compound  space group  theory  remark  net magnetic moment [μB per formula unit]
Al3Sr  Cmcm  r2SCAN meta-GGA  -  0.00
CaCo2Ge2  I4/mmm  r2SCAN meta-GGA  the magnetic order is undecided  0.00
Li2NH (lithium imide)  Pnma  r2SCAN meta-GGA  -  0.00
CoPdFeMn  P4mm  WC  another spin order may be lower  8.45